First-principles data

Crystal; Symmetry; Method; Result
PdMg2H2; I4/mmm; DFT (r2SCAN); "D_calc 4.55 g/cm^3; decomposition energy ΔE_d (compound minus competing phases) 133 meV per atom; atomization energy per atom 2.75 eV atom⁻¹; electronic density of states at the Fermi level N(E_F) 0.08 per eV per atom"
Zn5Sr; P6/mmm; rev-vdW-DF2; mean density of states in a window of roughly ±0.2 eV centred on E_F 0.354 states/eV per atom
UON; P4/nmm; hybrid DFT (HSE06); computed minimum direct energy gap 1.43 eV
HfMn6Ga2Ge4; P6/mmm; DFT (PBE); "maximum local magnetic moment 2.01 Bohr magnetons; net magnetization 0.71 T; modulus of the electron spin polarization P(E_F) 33 %; energy by which FM order is favored over the best competing order 21 meV per magnetic atom"
AlGdSi; P-6m2; DFT (r2SCAN); bulk modulus B 87 GPa
CuPd2H2; I4/mmm; r2SCAN with the coupling to phonons; r2SCAN Sommerfeld coefficient 3.27 mJ/(mol K²)
Li3ScF6; P-3c1; PBE0; volume 10.7 Å3/atom
TaNb; P4/nmm; DFT (r2SCAN); formation energy per atom 0.00 eV atom⁻¹
As2Kr; P63/mmc; r2SCAN+D4; "minimum splitting between the top two valence bands near the VBM 0.01 eV; minimum eigenvalue of the hole effective-mass tensor 0.75 mₑ; hole effective mass in the heaviest direction 4.44 mₑ; VB1–VB2 splitting at the VBM 0.35 eV; average in-plane electron effective mass 0.24 mₑ"
MnBr2; P2/m; r2SCAN+rVV10; volume 25.8 Å3/atom
AlHg3AsTe3; R3m; r2SCAN+rVV10; bulk modulus B 45 GPa
MnZn3Se4; P-43m; DFT (r2SCAN); "D_calc 5.03 g/cm^3; decomposition energy ΔE_d (compound minus competing phases) 13 meV per atom; atomization energy per atom 3.08 eV atom⁻¹"